Computed values

| Formula | Space group | Case | Theory | Remark | Result |
|---|---|---|---|---|---|
| MgSnTeO6 | P321 | electrons | r²SCAN + spin-orbit coupling | - | Seebeck coefficient at 900 K (doping 1e+18 per cm³) -499 μV/K; Seebeck coefficient at 900 K (doping 1e+19 per cm³) -304 μV/K; Seebeck coefficient at 900 K (doping 1e+20 per cm³) -131 μV/K |
| monoclinic Ag₄P₂S₇ | C2/c, #15 | holes | r²SCAN + spin-orbit coupling | - | Seebeck coefficient at 900 K (doping 1e+18 per cm³) 716 μV/K; Seebeck coefficient at 900 K (doping 1e+19 per cm³) 518 μV/K; Seebeck coefficient at 900 K (doping 1e+20 per cm³) 320 μV/K; Seebeck coefficient at 900 K (doping 1e+21 per cm³) 126 μV/K |
| trigonal Sr₂Zn₂O₂TeSe | P3m1, #156 | holes | r²SCAN + spin-orbit coupling | - | Seebeck coefficient at 900 K (doping 1e+18 per cm³) 526 μV/K; Seebeck coefficient at 900 K (doping 1e+19 per cm³) 328 μV/K; Seebeck coefficient at 900 K (doping 1e+20 per cm³) 139 μV/K |
| triclinic IrP₃O₉ | P1̄, #2 | electrons | r²SCAN + spin-orbit coupling | - | Seebeck coefficient at 900 K (doping 1e+18 per cm³) -778 μV/K; Seebeck coefficient at 900 K (doping 1e+19 per cm³) -580 μV/K; Seebeck coefficient at 900 K (doping 1e+20 per cm³) -382 μV/K; Seebeck coefficient at 900 K (doping 1e+21 per cm³) -185 μV/K |
| kukharenkoite-(La) (Ba₂La(CO₃)₃F) | - | electrons | r²SCAN + spin-orbit coupling | The electrons are so heavy that they may hop rather than move in bands, which the calculation assumes | Seebeck coefficient at 900 K (doping 1e+18 per cm³) -912 μV/K; Seebeck coefficient at 900 K (doping 1e+19 per cm³) -715 μV/K; Seebeck coefficient at 900 K (doping 1e+20 per cm³) -517 μV/K; Seebeck coefficient at 900 K (doping 1e+21 per cm³) -318 μV/K |
| Li3PrBi2 | P-3m1 | holes | hybrid DFT (HSE06) | - | Seebeck coefficient at 900 K (doping 1e+18 per cm³) -1 μV/K; Seebeck coefficient at 900 K (doping 1e+19 per cm³) 11 μV/K; Seebeck coefficient at 900 K (doping 1e+20 per cm³) 91 μV/K |
| orthorhombic CsCp | Pnma, #62 | holes | HSE06 + spin-orbit coupling | The holes are so heavy that they may hop rather than move in bands, which the calculation assumes | Seebeck coefficient at 900 K (doping 1e+18 per cm³) 867 μV/K; Seebeck coefficient at 900 K (doping 1e+19 per cm³) 669 μV/K; Seebeck coefficient at 900 K (doping 1e+20 per cm³) 470 μV/K; Seebeck coefficient at 900 K (doping 1e+21 per cm³) 271 μV/K |
| Cd2TeSe | I-42d | holes | HSE06 + spin-orbit coupling | - | Seebeck coefficient at 900 K (doping 1e+18 per cm³) 646 μV/K; Seebeck coefficient at 900 K (doping 1e+19 per cm³) 449 μV/K; Seebeck coefficient at 900 K (doping 1e+20 per cm³) 258 μV/K; Seebeck coefficient at 900 K (doping 1e+21 per cm³) 104 μV/K |
| 2H-molybdenum sulfoselenide | - | holes | HSE06 + spin-orbit coupling | - | Seebeck coefficient at 900 K (doping 1e+18 per cm³) 604 μV/K; Seebeck coefficient at 900 K (doping 1e+19 per cm³) 410 μV/K; Seebeck coefficient at 900 K (doping 1e+20 per cm³) 220 μV/K; Seebeck coefficient at 900 K (doping 1e+21 per cm³) 91 μV/K |
| cubic Y₃Au₃Sb₄ | I4̄3d, #220 | holes | HSE06 + spin-orbit coupling | - | Seebeck coefficient at 900 K (doping 1e+18 per cm³) -66 μV/K; Seebeck coefficient at 900 K (doping 1e+19 per cm³) 505 μV/K; Seebeck coefficient at 900 K (doping 1e+20 per cm³) 344 μV/K; Seebeck coefficient at 900 K (doping 1e+21 per cm³) 149 μV/K |
| trigonal BaMgO₂ | P3₁21, #152 | holes | r²SCAN + spin-orbit coupling | The holes are so heavy that they may hop rather than move in bands, which the calculation assumes | Seebeck coefficient at 900 K (doping 1e+18 per cm³) 871 μV/K; Seebeck coefficient at 900 K (doping 1e+19 per cm³) 673 μV/K; Seebeck coefficient at 900 K (doping 1e+20 per cm³) 474 μV/K; Seebeck coefficient at 900 K (doping 1e+21 per cm³) 276 μV/K |
| monoclinic CdZn₂S₃ | Cc, #9 | holes | r²SCAN + spin-orbit coupling | - | Seebeck coefficient at 900 K (doping 1e+18 per cm³) 742 μV/K; Seebeck coefficient at 900 K (doping 1e+19 per cm³) 544 μV/K; Seebeck coefficient at 900 K (doping 1e+20 per cm³) 347 μV/K; Seebeck coefficient at 900 K (doping 1e+21 per cm³) 160 μV/K |
| monoclinic In₃SiF₇ | Cm, #8 | holes | r²SCAN + spin-orbit coupling | - | Seebeck coefficient at 900 K (doping 1e+18 per cm³) 736 μV/K; Seebeck coefficient at 900 K (doping 1e+19 per cm³) 538 μV/K; Seebeck coefficient at 900 K (doping 1e+20 per cm³) 339 μV/K; Seebeck coefficient at 900 K (doping 1e+21 per cm³) 142 μV/K |
| orthorhombic YAlSi | Cmcm, #63 | holes | r²SCAN + spin-orbit coupling | The undoped crystal's own electrons and holes change the coefficient by 10 μV/K or more up to 10²¹ per cm³ at 300 K, up to 10²¹ at 600 K and up to 10²¹ at 900 K, and the second set's often at heavier doping and lower temperature too. Those values hang on the overlap, and on giving electrons and holes the same relaxation time. r2SCAN can close a real gap | Seebeck coefficient at 900 K (doping 1e+18 per cm³) 9 μV/K; Seebeck coefficient at 900 K (doping 1e+19 per cm³) 9 μV/K; Seebeck coefficient at 900 K (doping 1e+20 per cm³) 9 μV/K; Seebeck coefficient at 900 K (doping 1e+21 per cm³) 7 μV/K |
| mullite-type PbAlO(BO₃) | - | holes | r²SCAN + spin-orbit coupling | - | Seebeck coefficient at 900 K (doping 1e+18 per cm³) 677 μV/K; Seebeck coefficient at 900 K (doping 1e+19 per cm³) 479 μV/K; Seebeck coefficient at 900 K (doping 1e+20 per cm³) 284 μV/K; Seebeck coefficient at 900 K (doping 1e+21 per cm³) 112 μV/K |
| arsenopyrite (iron arsenide sulfide) | - | electrons | r²SCAN + spin-orbit coupling | The undoped crystal's own electrons and holes change the coefficient by 10 μV/K or more up to 10¹⁸ per cm³ at 600 K and up to 10¹⁹ at 900 K, and the second set's often at heavier doping and lower temperature too. Those values hang on the gap, and on giving electrons and holes the same relaxation time. r2SCAN usually makes a gap too narrow | Seebeck coefficient at 900 K (doping 1e+18 per cm³) -152 μV/K; Seebeck coefficient at 900 K (doping 1e+19 per cm³) -336 μV/K; Seebeck coefficient at 900 K (doping 1e+20 per cm³) -417 μV/K; Seebeck coefficient at 900 K (doping 1e+21 per cm³) -237 μV/K |
| monoclinic Ba₂CaUO₆ | P2₁/c, #14 | holes | HSE06 + spin-orbit coupling | - | Seebeck coefficient at 900 K (doping 1e+18 per cm³) 815 μV/K; Seebeck coefficient at 900 K (doping 1e+19 per cm³) 616 μV/K; Seebeck coefficient at 900 K (doping 1e+20 per cm³) 418 μV/K; Seebeck coefficient at 900 K (doping 1e+21 per cm³) 217 μV/K |
| tetragonal Sr₄Hf₃O₁₀ | I4/mmm, #139 | holes | r²SCAN + spin-orbit coupling | - | Seebeck coefficient at 900 K (doping 1e+18 per cm³) 840 μV/K; Seebeck coefficient at 900 K (doping 1e+19 per cm³) 642 μV/K; Seebeck coefficient at 900 K (doping 1e+20 per cm³) 444 μV/K; Seebeck coefficient at 900 K (doping 1e+21 per cm³) 251 μV/K |
| beta-zinc diphosphide | - | holes | HSE06 + spin-orbit coupling | - | Seebeck coefficient at 900 K (doping 1e+18 per cm³) 644 μV/K; Seebeck coefficient at 900 K (doping 1e+19 per cm³) 446 μV/K; Seebeck coefficient at 900 K (doping 1e+20 per cm³) 253 μV/K; Seebeck coefficient at 900 K (doping 1e+21 per cm³) 92 μV/K |
| monoclinic CsAuSe₃ | C2/c, #15 | electrons | HSE06 + spin-orbit coupling | - | Seebeck coefficient at 900 K (doping 1e+18 per cm³) -606 μV/K; Seebeck coefficient at 900 K (doping 1e+19 per cm³) -411 μV/K; Seebeck coefficient at 900 K (doping 1e+20 per cm³) -238 μV/K; Seebeck coefficient at 900 K (doping 1e+21 per cm³) -119 μV/K |
| SrLa4Al4TiO15 | Cmmm | holes | HSE06 + spin-orbit coupling | - | Seebeck coefficient at 900 K (doping 1e+18 per cm³) 829 μV/K; Seebeck coefficient at 900 K (doping 1e+19 per cm³) 631 μV/K; Seebeck coefficient at 900 K (doping 1e+20 per cm³) 433 μV/K; Seebeck coefficient at 900 K (doping 1e+21 per cm³) 238 μV/K |
| rhombohedral PdPt₃Se₈ | R3̄m, #166 | electrons | HSE06 + spin-orbit coupling | - | Seebeck coefficient at 900 K (doping 1e+18 per cm³) -61 μV/K; Seebeck coefficient at 900 K (doping 1e+19 per cm³) -70 μV/K; Seebeck coefficient at 900 K (doping 1e+20 per cm³) -124 μV/K; Seebeck coefficient at 900 K (doping 1e+21 per cm³) -72 μV/K |
| Ag2ZnIn2S5 | Cm | electrons | r²SCAN + spin-orbit coupling | The undoped crystal's own electrons and holes change the coefficient by 10 μV/K or more up to 10¹⁸ per cm³ at 900 K, and the second set's often at heavier doping and lower temperature too. Those values hang on the gap, and on giving electrons and holes the same relaxation time. r2SCAN usually makes a gap too narrow. HSE06 gives these bands a gap of 1.25 eV | Seebeck coefficient at 900 K (doping 1e+18 per cm³) -296 μV/K; Seebeck coefficient at 900 K (doping 1e+19 per cm³) -215 μV/K; Seebeck coefficient at 900 K (doping 1e+20 per cm³) -81 μV/K |
| monoclinic La₄N₂Se₂S | C2/m, #12 | electrons | HSE06 + spin-orbit coupling | - | Seebeck coefficient at 900 K (doping 1e+18 per cm³) -668 μV/K; Seebeck coefficient at 900 K (doping 1e+19 per cm³) -470 μV/K; Seebeck coefficient at 900 K (doping 1e+20 per cm³) -272 μV/K; Seebeck coefficient at 900 K (doping 1e+21 per cm³) -86 μV/K |